Calculated properties

## Pt2CoCs2Se4 (Fmmm)
r²SCAN+rVV10 results
energy above the convex hull: 34 meV per atom
cohesive energy: 4.05 eV/atom
D_calc: 6.77 g/cm3
heat of formation with spin-orbit effects included: -0.744 eV/atom

## NaAuI2 (R-3m)
r²SCAN+rVV10 results
energy above the convex hull: 126 meV per atom
cohesive energy: 2.59 eV/atom
D_calc: 5.02 g/cm3
heat of formation with spin-orbit effects included: -0.597 eV/atom

## IrP2 (P2_1/c)
r2SCAN results
energy above the convex hull: 0.0 meV per atom
cohesive energy: 5.46 eV/atom
D_calc: 9.22 g/cm3
heat of formation with spin-orbit effects included: -0.820 eV/atom
experimental value: density 9.32 g/cm³ (300 K)

## epsilon-Fe2O3
r²SCAN+U results
energy above the convex hull: 34 meV per atom
D_calc: 4.97 g/cm3
experimental value: Fe2O3 (hematite, R-3c): density 5.2 g/cm³ (298 K)

## C15H12Br2O (Cc)
r²SCAN+rVV10 results
energy above the convex hull: 183 meV per atom
cohesive energy: 5.04 eV/atom
D_calc: 1.83 g/cm3

## Ga4Ba5Se10 (Fmm2)
r²SCAN+rVV10 results
energy above the convex hull: 2 meV per atom
cohesive energy: 4.28 eV/atom
D_calc: 5.42 g/cm3

## hodgkinsonite (Zn2MnSiO6H2)
r²SCAN+U results
energy above the convex hull: 0.0 meV per atom
D_calc: 4.09 g/cm3
experimental value: density 3.9 g/cm³ (hodgkinsonite)

## Sb2OS2 (P4/nmm)
r²SCAN+rVV10 results
energy above the convex hull: 69 meV per atom
cohesive energy: 3.55 eV/atom
D_calc: 5.40 g/cm3
heat of formation with spin-orbit effects included: -0.618 eV/atom
experimental value: Sb2OS2 (kermesite, P-1): density 4.68 g/cm³ (specific gravity)

## C10H4Br2O3 (P2_1/c)
r²SCAN+rVV10 results
energy above the convex hull: 310 meV per atom
cohesive energy: 5.32 eV/atom
D_calc: 2.40 g/cm3

## ScSe2I2 (P-1)
r²SCAN+rVV10 results
energy above the convex hull: 88 meV per atom
cohesive energy: 3.51 eV/atom
D_calc: 4.48 g/cm3
heat of formation with spin-orbit effects included: -1.000 eV/atom

## NaGeO5As (C2/c)
r2SCAN results
energy above the convex hull: 0.0 meV per atom
cohesive energy: 4.46 eV/atom
D_calc: 4.70 g/cm3

## PbCu2(AsO4)(OH)3·2H2O (P2_1/c)
r²SCAN+rVV10 results
energy above the convex hull: 23 meV per atom
cohesive energy: 3.93 eV/atom
D_calc: 4.58 g/cm3
heat of formation with spin-orbit effects included: -1.093 eV/atom

## C12H8Hg2I4N6 (P-1)
r²SCAN+rVV10 results
energy above the convex hull: 293 meV per atom
cohesive energy: 4.54 eV/atom
D_calc: 3.88 g/cm3
heat of formation with spin-orbit effects included: 0.064 eV/atom

## Cu3Na2RbP2 (R-3m)
r2SCAN results
energy above the convex hull: 0.0 meV per atom
cohesive energy: 3.09 eV/atom
D_calc: 3.93 g/cm3

## CuMgCoF6 (C2/c)
r²SCAN+U results
energy above the convex hull: 59 meV per atom
D_calc: 4.32 g/cm3

## CaFe4P4O16 (P-1)
r²SCAN+U results
energy above the convex hull: 71 meV per atom
D_calc: 3.15 g/cm3

## W2TiAlO8 (P-1)
r²SCAN+U results
energy above the convex hull: 45 meV per atom
D_calc: 7.53 g/cm3

## Au2CaBr8 (I422)
r²SCAN+rVV10 results
energy above the convex hull: 27 meV per atom
cohesive energy: 2.70 eV/atom
D_calc: 5.47 g/cm3
heat of formation with spin-orbit effects included: -0.725 eV/atom

## C16H24Mn2N2O10 (P-1)
r²SCAN+rVV10 results
energy above the convex hull: 122 meV per atom
cohesive energy: 4.73 eV/atom
D_calc: 1.80 g/cm3

## RhZnSr2O6 (R-3)
r2SCAN results
energy above the convex hull: 0.0 meV per atom
cohesive energy: 4.65 eV/atom
D_calc: 5.96 g/cm3

## In2K2Se3 (C2/m)
r²SCAN+rVV10 results
energy above the convex hull: 0.0 meV per atom
cohesive energy: 3.27 eV/atom
D_calc: 4.18 g/cm3

## β-MoHg2O4
r²SCAN+rVV10 results
energy above the convex hull: 20 meV per atom
cohesive energy: 4.08 eV/atom
D_calc: 7.67 g/cm3
heat of formation with spin-orbit effects included: -1.374 eV/atom

## Ba11P10 (Immm)
r²SCAN+rVV10 results
energy above the convex hull: 16 meV per atom
cohesive energy: 4.10 eV/atom
D_calc: 4.67 g/cm3

## C9H6N2OS2 (P-1)
r²SCAN+rVV10 results
energy above the convex hull: 231 meV per atom
cohesive energy: 5.15 eV/atom
D_calc: 1.66 g/cm3